{"compound": "intermetallic LaIr2Zn2", "space_group": "I4/mmm, tetragonal", "method": "DFT-PBEsol", "c-axis resistivity scaling figure of merit (ρ0λ) [10⁻¹⁶ Ω m²]": 14.91}